At the LDA level, KNaLiAu3P2 (space group R3m) shows a calculated smallest direct gap of 0.439 eV. At the r2SCAN with HSE06 band edges level, Ge-site Sb (Sb$_{Ge}$) in Ti$_{3}$GeO$_{8}$ (space group C222, No. 21) (at the chemical potential limit most favorable to the defect) (remark: further charges may be stable) shows a formation energy with Fermi level at valence band top (charge +1) of -2.97 eV.